Pt₇Ge₂Sb (space group I4/mmm) was studied in r2SCAN meta-GGA, where its Fermi-level density of states g(EF) in the presence of SOC equals 0.26 per eV per atom.